r²SCAN gives HgGa$_{2}$Se$_{2}$ (space group C2/m, no. 12) a unit cell volume (Z = 2) of 276.6 Å³.
AM05 gives L12 AuCu$_{3}$ (space group Pm$\bar{3}$m, no. 221) a unit cell volume (4 atoms) of 51.06 Å³.
PBEsol gives FeAl$_{5}$Cd (space group Ama2, no. 40) a unit cell volume (28 atoms) of 437.2 Å³ and a volume per atom of 15.61 Å³.
r2SCAN+U predicts that Ge$_{2}$MoO$_{6}$ (space group P4$_{2}$/mnm, no. 136) has a unit cell volume (Z = 2) of 180.9 Å³ and a volume per atom of 10.05 Å³.
r2SCAN+U gives Ni$_{4}$UO$_{5}$ (space group I4/m, no. 87) a unit cell volume of 218.4 Å³ and a number of formula units Z of 2.
r2SCAN+U+rVV10 gives PbMnO3 (space group P2/c) a unit cell volume of 293.4 Å³ and a number of formula units Z of 4.
MACE-MPA-0 (machine-learned potential) gives ScAgIn$_{2}$ (space group Pm$\bar{3}$m, no. 221) a unit cell volume (Z = 4) of 351.2 Å³.
rigid-ion Morse (force field) predicts that zirconium(IV) oxide (ZrO$_{2}$) (space group P4$_{2}$/nmc, no. 137) (remark: doubtful) has a unit cell volume of 66.05 Å³ and a number of formula units Z of 2.
r²SCAN gives CdNb$_{6}$S$_{8}$ (space group P$\bar{3}$, no. 147) a unit cell volume of 273.2 Å³ and a number of atoms in the cell of 15.
PET-MAD-S 1.6+D3(BJ) (machine-learned potential) gives hafnium pentatelluride (HfTe$_{5}$) (space group Cmcm, no. 63) a unit cell volume (24 atoms) of 794.4 Å³.
HSE06+D3(BJ) predicts that NbSn$_{2}$S$_{6}$ (space group C2/m, no. 12) has a unit cell volume (18 atoms) of 376.4 Å³ and a volume per atom of 20.91 Å³.
r²SCAN predicts that EuAl$_{2}$H$_{8}$ (space group I4/m, no. 87) has a unit cell volume of 352.7 Å³ and a number of atoms in the cell of 22.